Crystal & Space group & Theory & Result \\
\hline
L21 Pd2HfGa & - & r2SCAN+D4 & unit cell volume (Z = 4) 257.3 Å³ \\
trigonal Ga3P2As & P3m1 & AM05 & unit cell volume (6 atoms) 125.8 Å³ \\